trigonal Mg1 O6 Ru2 (0001) (space group P-31m) / r2SCAN meta-GGA / E_vac − E_VBM: 7.58 eV
c-silicon, Sb_{Si}-Te_{Si} associate / HSE06 hybrid DFT / total magnetisation (charge state +3): 0 μ_B / total magnetisation (charge state +2): 1 μ_B / total magnetisation (charge state +1): 0 μ_B / total magnetisation (charge state 0): 1 μ_B